With r²SCAN, we obtain for La3RuC3 (space group Cmcm) an E_F-referenced center of mass of the occupied C 2p partial DOS of -2.68 eV.
With r²SCAN+rVV10, we obtain for ordered YTe0.5Se0.25S0.25 (space group P2/m) an E_F-referenced center of mass of the occupied Se 4p partial DOS of -5.42 eV, a per-atom electron population of the occupied S(3p) states of 4.5 and an E_F-referenced center of mass of the occupied S 3p partial DOS of -5.76 eV.
With r²SCAN+rVV10, we obtain for La5SiTe4 (space group I4/m) an E_F-referenced center of mass of the occupied Te 5s partial DOS of -12.09 eV, a per-atom electron population of the occupied Te(5p) states of 4.4 and an E_F-referenced center of mass of the occupied Te 5p partial DOS of -3.83 eV.
With r²SCAN, we obtain for NpAs2 (space group P4/nmm) an E_F-referenced center of mass of the occupied As 4p partial DOS of -2.40 eV.
With r²SCAN, we obtain for Yb2Co2SiC (space group Immm) an E_F-referenced center of mass of the occupied Si 3p partial DOS of -3.35 eV, a per-atom electron population of the occupied C(2p) states of 3.3 and an E_F-referenced center of mass of the occupied C 2p partial DOS of -3.87 eV.
Calculations on LaSbTe (space group Pnma) with r²SCAN+rVV10 yield an E_F-referenced center of mass of the occupied Sb 5p partial DOS of -2.50 eV, a per-atom electron population of the occupied Te(5s) states of 1.6, an E_F-referenced center of mass of the occupied Te 5s partial DOS of -10.49 eV, a per-atom electron population of the occupied Te(5p) states of 4.5 and an E_F-referenced center of mass of the occupied Te 5p partial DOS of -2.15 eV.